Within r2SCAN meta-GGA, Ni2ZnGa intermetallic (P4/mmm) is found to have a width of hyperbolic range of 0.00 eV and a mean interband ε2 from 800 to 2500 nm of 10. Within r2SCAN meta-GGA, Cu5GaSe6 (copper gallium selenide) (Fmm2) is found to have a volume of 21 Å³/atom. The (11-20) surface plane of AlIn4N3P2 (R3m) (thickness t = 3.7 Å) was studied in r2SCAN+rVV10, where its surface electron affinity equals 3.6 eV. CuBa2Ge2Si (Fmmm) was studied in r2SCAN meta-GGA, where its reflectance (450 nm) equals 39 %, its reflectance (550 nm) equals 43 %, its reflectance (633 nm) equals 42 % and its reflectance (650 nm) equals 42 %.